{"formula": "TiAl3(001) on top of Bi2GeO5(100)", "xc": "r2SCAN+rVV10", "closest atomic contact across the interface [Å]": 1.80, "potential step due to the interface dipole [eV]": -1.71}
{"formula": "Ti3AlC2(0001) on top of InGaSb2(100) [zincblende (110)]", "xc": "r2SCAN+rVV10", "closest atomic contact across the interface [Å]": 2.68, "potential step due to the interface dipole [eV]": 0.538}
{"formula": "Zr5Al3C(10-10) on top of SrBi2Ta2O9(100)", "xc": "r2SCAN+rVV10", "closest atomic contact across the interface [Å]": 1.76, "potential step due to the interface dipole [eV]": -1.30}
{"formula": "trigonal SiO2(01-11) on top of AlF3(10-14)", "xc": "r2SCAN+rVV10", "closest atomic contact across the interface [Å]": 1.59}
{"formula": "I4/mmm In(101) on R3m MoS2(0001)", "xc": "r2SCAN+rVV10", "closest atomic contact across the interface [Å]": 3.02, "potential step due to the interface dipole [eV]": -0.77}
{"formula": "LuS(100) on top of tetragonal PbTiO3(210)", "xc": "r2SCAN+rVV10", "closest atomic contact across the interface [Å]": 2.02, "potential step due to the interface dipole [eV]": -1.14}
{"formula": "TaO2(100) on top of hexagonal MoS2(0001)", "xc": "r2SCAN+rVV10", "closest atomic contact across the interface [Å]": 3.05, "potential step due to the interface dipole [eV]": 0.297}
{"formula": "YPt3(110) on top of LaLuO3(100)", "xc": "r2SCAN+rVV10", "closest atomic contact across the interface [Å]": 2.14, "potential step due to the interface dipole [eV]": 0.69}
{"formula": "I-42d ZnSiAs2(100) on I-42d ZnGeP2(100), fit 3", "xc": "r2SCAN+rVV10", "minimum atom–atom separation across the interface [Å]": 2.26}
{"formula": "hexagonal NbN(10-12) on top of BaZrO3(100), lattice match 2", "xc": "r2SCAN+rVV10", "closest atomic contact across the interface [Å]": 2.09, "potential step due to the interface dipole [eV]": 1.01}
{"formula": "Pd(110) on top of LaOS(110)", "xc": "r2SCAN+rVV10", "closest atomic contact across the interface [Å]": 2.24, "potential step due to the interface dipole [eV]": 1.49}
{"formula": "Hf3Si2(110) on top of ZnWO4(110)", "xc": "r2SCAN+rVV10", "closest atomic contact across the interface [Å]": 2.04, "potential step due to the interface dipole [eV]": -1.55}
{"formula": "Ni(100) on top of BaWO4(001)", "xc": "r2SCAN+rVV10", "closest atomic contact across the interface [Å]": 2.04, "potential step due to the interface dipole [eV]": 1.49}
{"formula": "Ni2Si(101) on top of Ag2O(110)", "xc": "r2SCAN+rVV10", "closest atomic contact across the interface [Å]": 1.64, "potential step due to the interface dipole [eV]": 0.488}
{"formula": "ZrNi3(0001) on top of Mg2Sn(111)", "xc": "r2SCAN+rVV10", "closest atomic contact across the interface [Å]": 2.51, "potential step due to the interface dipole [eV]": 1.57}
{"formula": "Nb5Si3(110) on top of Ca2Al2O5(010)", "xc": "r2SCAN+rVV10", "closest atomic contact across the interface [Å]": 1.99, "potential step due to the interface dipole [eV]": 0.77}
{"formula": "Sb(0001) on top of BeO(10-10)", "xc": "r2SCAN+rVV10", "closest atomic contact across the interface [Å]": 3.13, "potential step due to the interface dipole [eV]": -0.0172}
{"formula": "Pt(111) on top of MoSe2(0001)", "xc": "r2SCAN+rVV10", "closest atomic contact across the interface [Å]": 2.56, "potential step due to the interface dipole [eV]": 0.972}
{"formula": "Ta(100) on top of CaO(100)", "xc": "r2SCAN+rVV10", "closest atomic contact across the interface [Å]": 2.18, "potential step due to the interface dipole [eV]": 3.29}
{"formula": "VH2(111) on top of ZnGeO3(0001)", "xc": "r2SCAN+rVV10", "closest atomic contact across the interface [Å]": 2.19, "potential step due to the interface dipole [eV]": 0.15}
{"formula": "P41212 SiO2(100) on Aea2 Si2CN4(100)", "xc": "r2SCAN+rVV10", "closest atomic contact across the interface [Å]": 1.61}
{"formula": "P-3m1 Ag2BaS2(0001) on I-42d SiO2(110)", "xc": "r2SCAN+rVV10", "closest atomic contact across the interface [Å]": 2.15}
{"formula": "As(0001) on top of SrF2(111)", "xc": "r2SCAN+rVV10", "closest atomic contact across the interface [Å]": 3.13, "potential step due to the interface dipole [eV]": 0.00329}
{"formula": "In2Si2O7(110) on top of Si(100), lattice match 2", "xc": "r2SCAN+rVV10", "closest atomic contact across the interface [Å]": 1.68, "potential step due to the interface dipole [eV]": -0.103}